Computed values

Ag3AsS4 in I-42m was studied in HSE06, where its theoretical E_g equals 1.60 eV.
Within PBE0@PBE, Rb3KCl4 in Pm-3m is found to have a theoretical E_g of 7.12 eV.